Calculated properties

FeRuCo16 in C2/m, No. 12; r²SCAN+rVV10 (remark: doubtful: it includes the strain energy of another functional's geometry); E_f: 0.00 eV per atom
Pd2NiIn4 in R-3m, No. 166; HSE06 hybrid DFT (remark: doubtful: it includes the strain energy of another functional's geometry); E_f: -0.35 eV per atom
γ-disodium tetraborate; r2SCAN meta-GGA; E_f: -2.53 eV per atom; vs observed: Na2B4O7 (triclinic, P-1): formation enthalpy = -3291 kJ/mol, or -2.624 eV/atom (298 K)
Mg2Cd2S3Se in Cm, No. 8; PET-OMat-S (machine-learned potential); E_f: -1.01 eV per atom